Formula; Space group; System; Functional; Remark; Result; expt.
Sc₂InN (scandium indium nitride); #166; -; r2SCAN; -; "C11 220 GPa; C12 61.1 GPa; C13 48.7 GPa; C33 216 GPa; C44 65.2 GPa; C14 17.8 GPa"; -
intermetallic Ti₄Cu₂Ga₅; #10; -; r2SCAN; metallic, and in good metals electrons carry most of the heat; "K/μ 1.78; vl 5.63 km s⁻¹; transverse elastic wave velocity vt 3.19 km s⁻¹; mean sound speed 3.55 km s⁻¹; characteristic Debye temperature Θ 428 K; amorphous limit of the lattice thermal conductivity 1.1 W/(m K)"; -
Cs₂Y₂Ti₃O₁₀ (cesium yttrium titanium oxide); #14; (100)-oriented surface; r2SCAN+U+rVV10; -; valence band maximum below the vacuum level 2.89 eV; -
K2UAs2Se6; P-1; -; r2SCAN+rVV10; -; "electron effective mass for density of states calculations 12 m₀; effective density of states at the conduction band edge at 300 K 1e+21 per cm³; separation between the lowest conduction band and the next one of the same spin 0.19 eV; mh* 15 m₀; mdh* 10 m₀; effective density of states for holes at T = 300 K 8.4e+20 per cm³"; -
K₃Gd(C₂O₄)₃·3H₂O; #2; -; r2SCAN+rVV10; -; K0 32 GPa; -
Zr₅SbAs₂; #140; -; r2SCAN; -; density of states at the Fermi level 0.44 per eV per atom; -
Na₃AgF₃Br; #221; -; r2SCAN; -; "lowest optical-branch frequency at the BZ center (negative for an imaginary mode) -93.20 cm⁻¹; relative permittivity εr (electronic contribution, averaged over directions) 2.460; direction-averaged n(0) 1.568; signed birefringence (nε − nω) 0.000"; -
OsBeSi (osmium beryllium silicide); #107; -; r2SCAN; -; "hole eff. mass (ab plane) 0.47 m₀; mh* (∥ c) 0.18 m₀"; -
Th₁₀Sn₃O₂₆ (thorium tin oxide); #13; -; HSE06; -; "theoretical Eg (direct) 3.75 eV; calculated density 9.45 g/cc; E_compound − E_competing phases 20 meV/atom"; -
Pd₇SnAs₂ (palladium tin arsenide); #139; -; r2SCAN; -; "arsenic 4s occupation number per atom 1.6; occupied As 4s band center relative to the Fermi level -12.38 eV; arsenic 4p occupation number per atom 3.5; occupied As 4p band center relative to the Fermi level -4.98 eV"; -
MgCu2-type HfMo₂(111) grown on monoclinic Nb₆C₅(111̄); -; -; r2SCAN+rVV10; -; "work per unit area to separate the interface into two free surfaces 4.25 J m-2; shortest interatomic distance across the interface 2.09 Å; contact potential Vc 1.12 eV"; -
Ti8C2N3; C2/m; -; r2SCAN; -; "C44 78.3 GPa; C55 87.5 GPa; C66 141 GPa; C15 17.6 GPa; C25 -3.6 GPa; C35 -3.7 GPa"; -
CdAl₄P₄Se; #160; -; GW (G0W0@r2SCAN); -; "theoretical Eg (direct) 3.39 eV; QP weight at the VBM 0.78; quasiparticle residue at the bottom of the conduction band 0.80; theoretical band gap in the presence of spin-orbit coupling 2.56 eV; theoretical minimum direct band gap with spin-orbit coupling 3.29 eV"; -
Ni₆In₂N (nickel indium nitride); #123; -; r2SCAN; -; K0 178 GPa; -
intermetallic CaSc₃Al₈; #156; -; r2SCAN; -; "real part ε1 of the complex permittivity for 633 nm light -0.79; imaginary part of the dielectric function at 633 nm 25"; -
LiH2PO4; C2; -; r2SCAN+D4; -; "calculated density 2.27 g/cc; E_compound − E_competing phases 24 meV/atom"; LiH2PO4 (Pna21): density = 2.03 g/cm³